First-principles data

Task: estimate the r²SCAN result for rhombohedral MoCr₃Nb₂ (space group R-3m) ((0001)-plane biaxial strain: -1%) (remark: without LO-TO splitting).
Answer: highest zone-center phonon frequency 398 cm-1

Q: What does PET-MAD-S 1.6 (machine-learned potential) give for monoclinic SnAuAg₄ (space group C2) (remark: without LO-TO splitting)?
A: The highest zone-center phonon frequency is 151 cm-1.